Simulation summary

compound; symmetry; case; theory; result
beta-MoSi2; -; +3% strain along [0001], no Poisson relaxation; SevenNet-0 (machine-learned potential); "energy relative to the unstrained cell 8.097 meV/atom; uniaxial stress, positive in tension 5.971 GPa"
Hf3ZrO8; Amm2, orthorhombic; biaxial ε∥ = +1%, (001) plane; TM; "energy relative to the unstrained cell 3.732 meV/atom; mean in-plane stress, positive in tension 5.733 GPa"
CaMgCo4; F-43m; +1.5% uniaxial strain along [001], other dimensions held; PBEsol; "energy relative to the unstrained cell 1.408 meV/atom; uniaxial stress, positive in tension 2.418 GPa"
zinc blende GaN; -; -0.8% uniaxial strain parallel to [110]; Stillinger-Weber (force field); "energy relative to the unstrained cell 0.646 meV/atom; uniaxial stress, positive in tension -2.289 GPa"